Calculated properties

According to SCAN, Zr3NbTi2Ge4 (Amm2) ((100) plane strained biaxially by +1.6%) has a mean density of states in a window of roughly ±0.2 eV centred on EF of 0.775 states/eV per atom. According to r2SCAN, MgTi4N5 (Immm) has a mean density of states in a window of roughly ±0.2 eV centred on EF of 0.314 states/eV per atom, a polycrystalline shear modulus in the Voigt-Reuss-Hill approximation of 202.0 GPa, a Hill-averaged Young's modulus of 484.4 GPa, a VRH Poisson's ratio of 0.199, a polycrystalline longitudinal sound velocity of 10.38 km s⁻¹ and a polycrystalline shear wave velocity of 6.366 km s⁻¹. According to PBEsol+SOC, U2NiZnSn2 (P-6m2) ((0001) plane strained biaxially by +2%) has a mean density of states in a window of roughly ±0.2 eV centred on EF of 1.529 states/eV per atom, a largest on-site spin moment of 2.165 μB and a magnitude of the largest atomic orbital magnetic moment of 1.049 μB. According to r2SCAN, CoRhNi4Zn2C2 (I4/mmm) has a mean density of states in a window of roughly ±0.2 eV centred on EF of 0.673 states/eV per atom, a polycrystalline shear modulus in the Voigt-Reuss-Hill approximation of 84.23 GPa, a Hill-averaged Young's modulus of 224.4 GPa, an elastic constant C11 of 312.5 GPa, an elastic constant C12 of 200.8 GPa and an elastic constant C13 of 133.3 GPa. At the LDA level, ZrW2Se4Te2 (P3m1) shows a mean density of states in a window of roughly ±0.2 eV centred on EF of 0.396 states/eV per atom. According to rev-vdW-DF2, the (100) facet of SnTe3 (P4/nmm) (11.0 Å thin film) (remark: doubtful) has a mean density of states in a window of roughly ±0.2 eV centred on EF of 0.337 states/eV per atom. According to r2SCAN, the (11-20) facet of Sr2PtAl (R3m) (8.7 Å thin film) (remark: doubtful) has a mean density of states in a window of roughly ±0.2 eV centred on EF of 0.728 states/eV per atom. At the optB86b-vdW level, Ru3Al2Si (Cmmm) (+1.5% biaxial strain in the (100) plane) shows a mean density of states in a window of roughly ±0.2 eV centred on EF of 0.597 states/eV per atom.